revPBE predicts that Mg₅ZnO₆ in C2/m, No. 12 has a cell volume (24 atoms) of 241.5 Å³.
PET-OMAD-S (machine-learned potential) predicts that Cs3K3Br2ClI3 in Cm has a cell volume V of 1044 Å³ and a number of atoms in the cell of 24.
MACE-MPA-0 (machine-learned potential) predicts that TiW₂AgAl₅ in Fmm2, No. 42 has a conventional cell volume of 557.5 Å³ and a number of formula units Z of 4.
r2SCAN+rVV10 predicts that K₃Tl₄InI₈ in R3̄m, No. 166 has a volume of the unit cell (hexagonal axes) of 2035 Å³, a number of formula units Z of 3 and a volume per atom of 42.39 Å³.
PET-OMat-S (machine-learned potential) gives LaInS₃ in Pnma, No. 62 a cell volume V (20 atoms) of 478.5 Å³ and a volume per atom of 23.93 Å³.
HSE06 gives Hf₅Mo₄ in P3̄m1, No. 164 a cell volume V (Z = 1) of 170.5 Å³ and a volume per atom of 18.94 Å³.
MACE-MPA-0 (machine-learned potential) gives ZnSiN₂ in R3m, No. 160 a volume of the conventional unit cell (hexagonal axes, 12 atoms) of 130.3 Å³.
r²SCAN predicts that LiOsO₃ in C2/m, No. 12 has a unit cell volume (20 atoms) of 225.4 Å³.
PBE gives TiWO₅ in Amm2, No. 38 a cell volume V of 186.1 Å³, a number of atoms in the cell of 14 and a volume per atom of 13.29 Å³.
r2SCAN+rVV10 gives CdHg₄S₂Se₃ in R3m, No. 160 a volume of the conventional unit cell (hexagonal axes) of 824.7 Å³ and a number of formula units Z of 3.
PBE0 predicts that alpha-BiTaO₄ has a unit cell volume of 333.1 Å³ and a number of atoms in the cell of 24.
r2SCAN+D3 predicts that Bi₂PtSe₂ in R3̄m, No. 166 has a cell volume V (hexagonal axes) of 376.2 Å³ and a number of formula units Z of 3.
r²SCAN gives IrO₂ in Pnma, No. 62 a cell volume V (Z = 4) of 137.4 Å³.
PET-OMat-S (machine-learned potential) gives fluorite-type CoSi₂ a volume of the unit cell (12 atoms) of 153.7 Å³.
r2SCAN+U predicts that FeV2SbO8 in P1 has a unit cell volume (12 atoms) of 124.3 Å³.
TM predicts that CsKNa₂Te₂ in P3̄m1, No. 164 has a volume of the conventional unit cell of 219.1 Å³ and a number of formula units Z of 1.
r2SCAN+rVV10 predicts that KGeBr3 in Cmc21 has a unit cell volume of 602.2 Å³ and a number of formula units Z of 4.
PBEsol predicts that alpha′-CoFe has a conventional cell volume of 21.97 Å³, a number of atoms in the cell of 2 and a volume per atom of 10.98 Å³.
PET-MAD-S 1.6 (machine-learned potential) gives YGa₃Sc₆N₁₀ in Pm, No. 6 a conventional cell volume (20 atoms) of 224.6 Å³ and a volume per atom of 11.23 Å³.
r²SCAN gives Na₂MnS₂ in Ibam, No. 72 a cell volume of 423.0 Å³ and a number of formula units Z of 4.
PET-OMat-S (machine-learned potential) gives IrPt5Ni3 in P31m a volume of the unit cell (Z = 1) of 126.8 Å³ and a volume per atom of 14.09 Å³.
r2SCAN+D3(BJ) predicts that C10H6Br2CuI4N2 in P-1 has a unit cell volume of 444.0 Å³ and a number of formula units Z of 1.
vdW-DF-cx predicts that N in Cmcm, No. 63 has a cell volume V (8 atoms) of 143.1 Å³.
SevenNet-0+D3(BJ) (machine-learned potential) predicts that Hf₄N₄SO in Cm, No. 8 has a unit cell volume of 397.3 Å³ and a number of formula units Z of 2.
PET-MAD-S 1.6 (machine-learned potential) gives Ca₃InN₃ in P6₃/m, No. 176 a volume of the conventional unit cell (14 atoms) of 241.3 Å³.
PBEsol predicts that layered hexagonal AlN in P6₃/mmc, No. 194 has a conventional cell volume of 39.08 Å³ and a number of atoms in the cell of 4.
r2SCAN-L predicts that Sr₃Be₃SbAs₂H₃ in R3, No. 146 has a volume of the unit cell (hexagonal axes, 36 atoms) of 620.1 Å³.
r²SCAN predicts that HT-TiPtGe in Pnma, No. 62 has a unit cell volume of 186.8 Å³ and a number of formula units Z of 4.
r²SCAN gives Y₃Hf₃CoTe₂ in P6̄2m, No. 189 a cell volume of 213.7 Å³, a number of atoms in the cell of 9 and a volume per atom of 23.74 Å³.
PBEsol predicts that Ca3Ag3SbP2 in P-62m has a unit cell volume (Z = 2) of 373.6 Å³.
r²SCAN gives FeCoIrAl in F-43m a cell volume (Z = 4) of 202.9 Å³.
PET-OMAD-S (machine-learned potential) gives Zr₃WRu₂Si₃ in Amm2, No. 38 a cell volume of 284.5 Å³, a number of formula units Z of 2 and a volume per atom of 15.81 Å³.